| formula | space group | system | functional | remark | result |
|---|---|---|---|---|---|
| monoclinic ordered La₂Sn₀.₅Si₀.₅ | P2₁/m | - | r2SCAN meta-GGA | - | free-carrier plasma frequency 1.96 eV; RMS Fermi velocity 2.25 ×10⁵ m/s; figure of merit ρ_0λ 31.8 ×10⁻¹⁶ Ω m²; lowest plasma frequency ω_p 1.90 eV; Drude plasma energy (maximum over directions) 2.03 eV; electrical resistivity times electron mean free path (ρ·λ) for transport along the best axis 29.4 ×10⁻¹⁶ Ω m² |
| gamma-B | - | - | r2SCAN meta-GGA | - | Fröhlich α (electrons) 0.147; electron polaron binding energy E_p 7.7 meV; electron polaron effective mass 0.52 m_0; Fröhlich electron-phonon coupling parameter for holes 0.156; hole polaron binding energy 8.1 meV; polaron-renormalized hole effective mass 0.56 m_0 |
| rhombohedral Ga₄Pd₂RuY | R3̄m | - | r2SCAN meta-GGA | - | free-carrier plasma frequency 4.21 eV; RMS Fermi velocity 5.22 ×10⁵ m/s; figure of merit ρ_0λ 16.1 ×10⁻¹⁶ Ω m²; lowest plasma frequency ω_p 2.30 eV; Drude plasma energy (maximum over directions) 4.89 eV; electrical resistivity times electron mean free path (ρ·λ) for transport along the best axis 12.1 ×10⁻¹⁶ Ω m² |
| rhombohedral NpY₃Rb₃Se₈ | R3̄m | - | r2SCAN+rVV10 | - | electron band mass 4.20 m_0 |
| trigonal Ga₃Se₂S | P3m1 | +1.5% biaxial strain in the (0001) plane | DD-RSH-CAM | - | calculated E_gap 1.76 eV |
| Cd5S4Te | I-4m2 | (100) surface, 8.5 Å film | HSE06 hybrid DFT | - | surface formation energy 0.33 J m⁻² |
| tetragonal USc₂O₆ | P4₂/mnm | - | r2SCAN meta-GGA | - | main component V_zz of the EFG tensor at Sc -2.51 ×10²¹ V/m²; asymmetry parameter of the electric field gradient at Sc 0.67; magnitude of the Sc quadrupole coupling constant 13.3 MHz; frequency of the uppermost Sc NQR line 2.72 MHz; main component V_zz of the EFG tensor at U 53.4 ×10²¹ V/m²; asymmetry parameter of the electric field gradient at U 0.64 |
| orthorhombic CuCaBaGe₃ | Fmmm | - | r2SCAN meta-GGA | - | main component V_zz of the EFG tensor at Ba 3.65 ×10²¹ V/m²; asymmetry parameter of the electric field gradient at Ba 0.36; magnitude of the Ba quadrupole coupling constant 20.9 MHz; frequency of the uppermost Ba NQR line 10.7 MHz; main component V_zz of the EFG tensor at Ca -0.50 ×10²¹ V/m²; asymmetry parameter of the electric field gradient at Ca 0.43 |
| trigonal AlAgY | P31m | substitutional magnesium on the silver site (next to 6 Al and 3 Y), 1 in 9 | DFT-LDA | - | near-Fermi-level density of states (DOS, window half-width ≈ 0.4 eV) 0.586 states/eV per atom |
| Sr4O(SeO3)Se2 | Pm | F on O's site, site 1b at 0.67 0.5 0.33, in the growth that favours it most | r2SCAN with HSE06 band edges | further charges may be stable | defect formation enthalpy with the Fermi energy at midgap 0.71 eV |
| tetragonal Bi₂SmO₄Br | P4/mmm | at 600 K | r2SCAN meta-GGA | - | median heat-carrier speed in the most thermally conductive direction 1.9 km s⁻¹; median phonon scattering time for heat-carrying modes in the direction of best heat conduction 7.0 ps |
| rhombohedral Fe₂HfThH₆ | R3̄m | - | r2SCAN + spin-orbit coupling | - | VB spin splitting 0.00 meV; coefficient α of the SOC-induced valence-band spin splitting 0.00 eV Å; CB spin splitting 0.00 meV; SOC-induced spin-splitting parameter α (conduction band) 0.00 eV Å |
| Ba2Ag5In5 | Pmmm | - | r2SCAN meta-GGA | - | average volume of barium atoms by Bader partitioning 29.0 Å3; average volume of silver atoms by Bader partitioning 24.6 Å3; average volume of indium atoms by Bader partitioning 24.9 Å3 |
| rhombohedral CuGeAsS | R3m | substitutional europium on the copper site, in the growth that favours it most | r2SCAN with HSE06 band edges | further charges may be stable | charge-state +1 formation energy (E_F at the VB maximum) 2.23 eV |
| cubic Be₁₆PtIr₄Ge₃ | P4̄3m | - | r2SCAN meta-GGA | - | heat of formation -0.32 eV atom⁻¹ |
| blue gold (In₂Au) | - | substitutional mercury on the gold site, 1 in 8 | HSE06 hybrid DFT | doubtful: it includes the strain energy of another functional's geometry | energy of substitution 0.83 eV |
| CaPdIrO6 | P-31c | - | r2SCAN meta-GGA | - | nearest-neighbour bond length d(Ir–O) 1.93 Å; nearest-neighbour bond length d(Pd–O) 1.99 Å; nearest-neighbour bond length d(Ca–O) 2.36 Å |
| Sc4PdNi2Cu | R-3m | +1% biaxial strain in the (10-10) plane, other dimensions held | DFT (PBEsol) | - | softest optical mode frequency at q = 0 (negative if unstable) 71.15 1/cm |
| monoclinic PdNi₂Na₃O₆ | C2/m | - | r2SCAN+U | - | magnetic moment 0.00 μB per atom |
| D022 Ni₃Mo | I4/mmm | - | r2SCAN meta-GGA | - | shear modulus 102 GPa; elastic modulus 270 GPa; transverse contraction ratio 0.32; density 9.77 g/cc; bulk modulus of elasticity 256 GPa; universal anisotropy index A^U 0.70 |
| AlNbC2 | R-3m | (11-20) surface, 9.3 Å film | r2SCAN+SOC | - | near-Fermi-level density of states (DOS, window half-width ≈ 0.2 eV) 0.218 states/eV per atom |
| triclinic V₄O₁₃As₂ | P1 | - | r2SCAN meta-GGA | - | elastic constant C44 70.5 GPa; elastic constant C55 65.0 GPa; elastic constant C66 81.9 GPa; elastic constant C14 2.7 GPa; elastic constant C15 4.5 GPa; elastic constant C16 -21.6 GPa |
| K2AsP2 | Fmmm | - | r2SCAN+rVV10 shifted to the HSE06 gap | - | static refractive index n(0) 2.64; ε_inf 6.96; index of refraction at 589 nm 3.13; long-wavelength Δn 0.904; birefringence (λ = 589 nm) 2.523; photon energy hν at the 1 per micron onset of direct absorption 1.36 eV |
| trigonal CdTlRbCl₆ | P312 | - | r2SCAN+rVV10 | - | avg. Bader charge (Rb) 0.89 e; avg. Bader charge (Tl) 1.41 e; avg. Bader charge (Cd) 1.23 e; avg. Bader charge (Cl) -0.59 e |
| monoclinic Ga₂S₃ | Cm | at 300 K | r2SCAN+rVV10 | - | cubic anharmonicity of the forces at classical thermal amplitudes as a percentage of the harmonic term 17; four-phonon scattering as a percentage of all scattering of heat-carrying phonons 14; percentage of κ_lat carried by phonon coherences 1 |
| trigonal ordered Mg₄.₅Zn₁.₅As₂Te₃(112̄0) surface | P3m1 | - | r2SCAN+rVV10 | - | surface formation energy 0.68 J m⁻² |
| trigonal ZrFeSbO₆ | P312 | - | r2SCAN meta-GGA | - | heat of formation -2.27 eV atom⁻¹ |
| BeAg2PbSe4 | I-4 | - | r2SCAN-L | doubtful: it includes the strain energy of another functional's geometry | heat of formation -0.34 eV atom⁻¹ |
| triclinic NaH₂As₃O₉ | P1̄ | - | r2SCAN meta-GGA | - | bulk-to-shear modulus ratio 1.57; compressional wave velocity 4.57 km s⁻¹; shear-wave speed c_s 2.69 km s⁻¹; Debye-averaged speed of sound 2.98 km s⁻¹; Debye temperature (Θ_D) 391 K; κ_L,min 1.1 W/mK |
| monoclinic Rb₂NaO₈ | C2/m | - | r2SCAN meta-GGA | - | hyperbolic bandwidth 0.17 eV; avg. Im ε_inter for λ from 800 to 2500 nm 1.8 |
| monoclinic SnNpRb₂Te₄ | P2/m | - | r2SCAN+rVV10 | - | energy above the convex hull 43 meV/atom; atomization energy per atom 3.53 eV atom⁻¹; density 5.67 g/cc; formation energy with SOC -1.015 eV atom⁻¹ |
| rhombohedral VFeF₆ | R3̄ | at 300 K | r2SCAN+U | - | a-axis lattice thermal conductivity 6.5 W/mK; lattice contribution to the b-axis thermal conductivity 6.5 W/mK; c-axis phonon thermal conductivity k_ph 9.6 W/mK |